Calculated properties

* Cd2ZnNAs (P21/m): DFT-PBEsol cell volume V (10 atoms) 176.5 Å³
* CoNiSi (Pnma): SevenNet-l3i5 (machine-learned potential) cell volume V 128.9 Å³, number of formula units Z 4
* CdAm6Si2S14 (P3): DFT-r2SCAN cell volume V 507.2 Å³, number of atoms in the cell 23, volume per atom 22.05 Å³
* SrZn7O8 (P3m1): DFT-HSE06 cell volume V 205.8 Å³, number of atoms in the cell 16
* HfNiAuSi2 (I-4m2): DFT-r2SCAN cell volume V (Z = 2) 150.6 Å³
* wurtzite SiC: PET-MAD-S 1.6 (machine-learned potential) cell volume V (4 atoms) 41.49 Å³
* Ti2CoCu (P4/mmm): DFT-PBEsol cell volume V (4 atoms) 53.32 Å³
* ZrTiPdSi3 (Amm2): PET-OMat-S (machine-learned potential) cell volume V (Z = 2) 192.5 Å³
* Sc2MnFeAu8 (I4/mmm): DFT-HSE06 cell volume V 424.2 Å³, number of formula units Z 2
* NiFe (P2/m): CHGNet 0.3.0 (machine-learned potential) cell volume V 89.60 Å³, number of formula units Z 4, volume per atom 11.20 Å³
* Zn3Bi2S2Cl8 (C2/m): SevenNet-l3i5+D3(BJ) (machine-learned potential) cell volume V 716.8 Å³, number of formula units Z 2, volume per atom 23.89 Å³
* Sr2ZnSbBi (Cmc21): PET-OMat-S (machine-learned potential) cell volume V 673.9 Å³, number of atoms in the cell 20, volume per atom 33.70 Å³
* Ta2NiS6 (P-3m1): r2SCAN+rVV10 cell volume V 166.8 Å³, number of formula units Z 1
* C15 ScAl2 (Fd-3m): PET-OMat (a learned potential that was trained on PBE), at its own relaxed structure and not DFT's cell volume V (Z = 8) 436.8 Å³, volume per atom 18.20 Å³
* GaB3N4 (P-43m): DFT-HSE06 cell volume V 56.72 Å³, number of atoms in the cell 8
* KAuO2 (C2/m): SevenNet-0+D3(BJ) (machine-learned potential) cell volume V (8 atoms) 136.9 Å³, volume per atom 17.11 Å³